Simulation summary

## BaLa2S4 (Pnma), at 600 K
r2SCAN+rVV10 results
100 × F_cubic/F_harmonic at classical thermal displacements: 25
four-phonon share of heat-carrying phonon scattering in per cent: 12
percent of lattice heat conduction due to interband phonon tunneling: 23

## MnFeAl2, (110) surface slab, about 8 Å thick, with Co for the outermost Fe
r2SCAN results
remark: doubtful
E_vac − EF: 4.63 eV

## CuAl2(211)/LaZn(100)
r2SCAN+rVV10 results
interface separation energy: 2.48 J m-2
shortest interatomic distance across the interface: 2.43 Å
contact potential difference Φ(film) − Φ(substrate): 0.19 eV

## C11H9CuN2O6P (P-1)
r2SCAN+rVV10 results
11 component of the elastic stiffness tensor in Voigt notation: 24.9 GPa
12 component of the elastic stiffness tensor in Voigt notation: 16.7 GPa
13 component of the elastic stiffness tensor in Voigt notation: 10.2 GPa
22 component of the elastic stiffness tensor in Voigt notation: 34.6 GPa
23 component of the elastic stiffness tensor in Voigt notation: 26.0 GPa
33 component of the elastic stiffness tensor in Voigt notation: 38.4 GPa

## tetragonal RaSm2Mn2O7 (I4/mmm)
HSE06 results
remark: 4f moments left out
maximum absolute site-projected moment within Mn spheres: 3.50 μB

## cubic LuH2
r2SCAN results
G-modulus: 67.4 GPa
Young's modulus (Y): 164 GPa
Poisson coefficient: 0.22
mass density: 9.45 g/cm^3
bulk modulus of elasticity: 97.4 GPa
universal anisotropy factor AU: 0.47
observed: density 9.22 g/cm³ (fluorite)

## amorphous Si3N4, Pd on Si's site
HSE06 results
remark: this method missed its lab check in oxides; a learned potential made the glass
SD of vertical charge transition level from E_VBM across defect sites (q: 0 → -1): 0.82 eV
SD of vertical charge transition level from E_VBM across defect sites (q: -1 → 0): 0.21 eV
SD of vertical charge transition level from E_VBM across defect sites (q: -1 → -2): 0.61 eV
SD of vertical charge transition level from E_VBM across defect sites (q: -2 → -1): 0.63 eV
SD of vertical charge transition level from E_VBM across defect sites (q: -3 → -2): 0.36 eV

## monoclinic TiSn9O20 (C2/m), conduction-band electrons
r2SCAN+SOC results
thermopower at 900 K for a doping level of 1e+18 cm⁻³: -470 μV K⁻¹
thermopower at 900 K for a doping level of 1e+19 cm⁻³: -276 μV K⁻¹
thermopower at 900 K for a doping level of 1e+20 cm⁻³: -111 μV K⁻¹

## trigonal Pd2In3 (P-3m1), +2.4% uniaxial strain along [0001], other dimensions held
TM results
remark: doubtful
energy difference ΔE with respect to the unstrained lattice: 6.189 meV/atom

## rhombohedral SrNiTi(PO4)3 (R3)
HSE06 results
calculated Eg^dir: 1.10 eV

## orthorhombic CaTa2O6
r2SCANh results
calculated bandgap: 4.96 eV
observed: CaTa2O6 (phase not stated): band gap 4.0 eV

## triclinic TlMnIn2O6 (P1)
HSE06 results
maximum absolute site-projected moment within Mn spheres: 3.37 μB

## Ti8Nb2CrSb5 (I422)
r2SCAN results
minimum Cr–Sb interatomic distance: 2.66 Å
NN Nb–Nb separation: 2.66 Å
minimum Ti–Cr interatomic distance: 2.75 Å
minimum Ti–Sb interatomic distance: 2.78 Å

## double perovskite NaSm2IrO6
HSE06 results
remark: 4f levels left out
calculated Eg^dir: 1.51 eV

## orthorhombic HfTa5N10(0 1 1) surface (Amm2)
r2SCAN results
surface energy γ: 0.93 J m-2

## TiSn7O16 (Immm), Sn vacancy, site 4i at 0 0 0.25
r2SCAN with HSE06 band edges results
(0/-3) thermodynamic transition level above the valence band edge: 1.73 eV
(0/-3) thermodynamic transition level below the conduction band edge: 1.66 eV

## amorphous Si38Sr34La28 oxide
r2SCAN results
remark: a learned potential made the glass
calculated band gap (tail states included): 4.203 eV

## orthorhombic NbRuCoAl (Pmmm)
r2SCAN results
μ_orb of the most magnetic element: 0.048 μB
polycrystalline Poisson's ratio ν (Hill average): 0.286
polycrystalline longitudinal sound velocity: 6.487 km/s
isotropic aggregate VS: 3.553 km/s
Debye temperature derived from elastic moduli: 489.4 K

## trigonal MgZrCl6 (P-31c)
r2SCAN+rVV10 results
F_vib(50 K): 34 meV/atom
F_vib(100 K): 30 meV/atom
F_vib(200 K): 11 meV/atom
F_vib(298 K): -18 meV/atom
F_vib(600 K): -151 meV/atom
F_vib(1000 K): -385 meV/atom

## orthorhombic Lu2TiO5 (Pnma)
r2SCAN results
mean atomic volume: 12.3 A^3/atom

## tetragonal BaAgSeF (P4/nmm)
r2SCAN results
bulk modulus B0: 53 GPa

## BaAuAs (P63/mmc), (10-12) surface, ending in AuAs over 2 Ba
r2SCAN+rVV10 results
direction-averaged surface stress (tensile positive): 0.2 N/m

## tetragonal Y2RuAg (P4/mmm)
r2SCAN results
E_form: -0.40 eV per atom

## Ti5Fe4Au (P4/mmm)
r2SCAN results
maximum ρλ over the transport axes: 145 ×10⁻¹⁶ Ω m²

## tetragonal YPdAu (I4mm)
r2SCAN results
density of states at the Fermi energy: 0.47 per eV per atom

## tetragonal AlSnS2(1 0 0) surface (I4/mcm), 11.7 Å film
LDA results
calculated bandgap: 0.00 eV

## rhombohedral Sc6NbO12(21-34) surface (R-3), O-terminated, with Sc6NbO10 beneath
r2SCAN results
direction-averaged surface stress (tensile positive): 1.1 N/m

## Ca2IrAu3Ga4 (P-4m2)
r2SCAN results
bulk modulus B0: 100 GPa

## tetragonal Y2Pd4Ga3Sn (P-4m2), 119Sn Mössbauer spectroscopy
r2SCAN results
δIS (Sn, rel. to CaSnO3 or SnO2): 1.62 mm/s
electric quadrupole splitting at the tin nucleus: 0.81 mm/s
Vzz at the Sn nucleus: -9.74 ×10²¹ V/m²
asymmetry parameter of the electric field gradient at Sn: 0.00

## tetragonal GeBSe4 (I41/a)
r2SCAN+rVV10 results
ε1 at 633 nm: 5.2
imaginary permittivity ε″ at 633 nm: 1.4

## orthorhombic Cu(AsF6)F (Imma)
r2SCAN results
root mean square displacement (RMSD) of F along the crystallographic a axis at 298 K: 0.159 Å
√⟨u_b²⟩ of F at 298 K: 0.183 Å
√⟨u_c²⟩ of F at 298 K: 0.186 Å

## rhombohedral ScNb3Fe8 (R3m)
PBEsol+DMFT at 600 K with a fixed double counting, paramagnetic results
band gap of the paramagnetic state from DMFT: 0.0 eV
m*/m_DFT from DMFT: 2.16
Sommerfeld parameter γ per f.u. in dynamical mean-field theory (DMFT): 122.6 mJ/(mol K²)
maximum root-mean-square z component of the instantaneous local moment in DMFT: 2.04 μB
maximum persistent local magnetic moment along one axis in the paramagnetic state (DMFT): 0.93 μB